formula	space group	theory	permittivity at 633 nm (ε1)	permittivity at 633 nm (ε2)
ScPtZn3	P21/m	r²SCAN	-7.5	24
Ca2Pd3AlSi4	P-4m2	r²SCAN	-7.1	9.9
La4Ni3Rh	Pmm2	r²SCAN	-0.37	25
LaAuGaAl2	Imm2	r²SCAN	-4.7	25
LaNiSi	I41md	r²SCAN	-3.4	17
Y3SbTe2	P-3m1	r2SCAN+rVV10	4.2	3.6
Sc2RhSn	P4/mmm	r²SCAN	-0.41	22
Ba2NiAsN	P4/mmm	r²SCAN	4.6	3.6
Ca3Rh2Zn3	Cmcm	r²SCAN	-6.2	14
BaCu2Si	Pmmn	r²SCAN	-1.3	14
RuIrP	F-43m	r²SCAN	-7.2	5.5
YPd3Au3	R-3	r²SCAN	-3.1	18